Calculated properties

We ran PET-OMat-S (machine-learned potential) on CoPd₃Si₄ in Pm and found that its cell volume V is 113.4 Å³, its number of formula units Z is 1 and its volume per atom is 14.18 Å³. When Ag₄CuAuN₂Te₈ in P4̄ is calculated with r2SCAN+SOC, the cell volume V is 420.2 Å³ and the number of formula units Z is 1. We ran DFT (r2SCAN) on LaV₃O₉ in P2₁/m and found that its cell volume V is 345.5 Å³ and its number of atoms in the cell is 26. We ran MACE-MPA-0 (machine-learned potential) on CoSe (cobalt monoselenide) in Fm3̄m and found that its cell volume V (8 atoms) is 125.3 Å³. We ran DFT (r2SCAN) on HfRhCuSi₂ in I4̄m2 and found that its cell volume V is 145.0 Å³ and its number of atoms in the cell is 10. We ran DFT (r2SCAN) on MnFeO2(OH)2 in Fdd2 and found that its cell volume V (Z = 8) is 529.3 Å³. When L10 TiRh is calculated with revPBE+D3, the cell volume V (Z = 1) is 28.32 Å³. When CrRuP in Pnma is calculated with DFT (r2SCAN), the cell volume V is 160.2 Å³ and the number of atoms in the cell is 12.